RbNpTiO5 [No. 15] / r2SCAN+U / average volume of rubidium atoms by Bader partitioning 24.9 Å³ / average volume of neptunium atoms by Bader partitioning 15.4 Å³ / average volume of titanium atoms by Bader partitioning 8.6 Å³ / average volume of oxygen atoms by Bader partitioning 17.3 Å³
TlNpSn2I8 [No. 10] / r2SCAN+U / average volume of thallium atoms by Bader partitioning 33.1 Å³ / average volume of neptunium atoms by Bader partitioning 24.0 Å³ / average volume of tin atoms by Bader partitioning 26.5 Å³ / average volume of iodine atoms by Bader partitioning 52.7 Å³
Rb2NaTmCl6 [No. 225] / r2SCAN+rVV10 / average volume of rubidium atoms by Bader partitioning 30.4 Å³ / average volume of sodium atoms by Bader partitioning 8.2 Å³ / average volume of thulium atoms by Bader partitioning 13.3 Å³ / average volume of chlorine atoms by Bader partitioning 34.0 Å³
HgC12N6H8Cl2 [No. 2] / r2SCAN+rVV10 / average volume of mercury atoms by Bader partitioning 21.8 Å³ / average volume of carbon atoms by Bader partitioning 9.4 Å³ / average volume of nitrogen atoms by Bader partitioning 13.5 Å³ / average volume of hydrogen atoms by Bader partitioning 6.4 Å³ / average volume of chlorine atoms by Bader partitioning 32.3 Å³
Sr6N3BrF2 [No. 164] / r2SCAN meta-GGA / average volume of strontium atoms by Bader partitioning 18.8 Å³ / average volume of nitrogen atoms by Bader partitioning 21.8 Å³ / average volume of bromine atoms by Bader partitioning 35.0 Å³ / average volume of fluorine atoms by Bader partitioning 17.2 Å³
CoSbTe [No. 10] / r2SCAN meta-GGA / average volume of cobalt atoms by Bader partitioning 13.0 Å³ / average volume of antimony atoms by Bader partitioning 24.3 Å³ / average volume of tellurium atoms by Bader partitioning 25.6 Å³
LaEuTe4 [P4mm] / r2SCAN+rVV10 / average volume of lanthanum atoms by Bader partitioning 22.4 Å³ / average volume of europium atoms by Bader partitioning 20.4 Å³ / average volume of tellurium atoms by Bader partitioning 36.5 Å³
La9Sb5O5 [No. 85] / r2SCAN+rVV10 / average volume of lanthanum atoms by Bader partitioning 22.8 Å³ / average volume of antimony atoms by Bader partitioning 46.2 Å³ / average volume of oxygen atoms by Bader partitioning 14.4 Å³